According to r²SCAN, Sn₂Ru₃S₂ (space group R3̄m) has a unit-cell volume (hexagonal axes) of 369.6 Å³ and a number of formula units Z of 3.
According to MACE-MPA-0+D3(BJ) (machine-learned potential), Bi₂Se₂IBr (space group Pm) has a unit-cell volume of 198.4 Å³, a number of atoms in the cell of 6 and a volume per atom of 33.07 Å³.
According to HSE06, NbLaMg₂O₆ (space group I4/m) has a unit-cell volume of 274.8 Å³ and a number of formula units Z of 2.
At the PET-OMat-S (machine-learned potential) level, Ge3Si3N8 (space group C2) shows a unit-cell volume of 298.8 Å³ and a number of formula units Z of 2.
At the SevenNet-0 (machine-learned potential) level, ZnCaPbS₃ (space group Cmcm) shows a unit-cell volume of 573.1 Å³, a number of formula units Z of 4 and a volume per atom of 23.88 Å³.
At the MACE-MPA-0 (machine-learned potential) level, lautite (CuAsS) shows a unit-cell volume of 241.0 Å³ and a number of formula units Z of 4.
At the GGA-PBE level, CrTi₂H₆ (space group I4/mmm) shows a unit-cell volume (18 atoms) of 119.3 Å³.
According to SevenNet-0 (machine-learned potential), BaSr2Ru3O9 (space group R3m) has a unit-cell volume (hexagonal axes) of 619.3 Å³ and a number of formula units Z of 3.